Calculated properties

HSE06 hybrid DFT run on OsFeSrO₆ in P312, no. 149 (remark: doubtful: it includes the strain energy of another functional's geometry) finished: excess enthalpy over a mechanical mixture of P3̄1m SrOs₂O₆ and P3̄1m SrFe₂O₆ = -102.0 meV/atom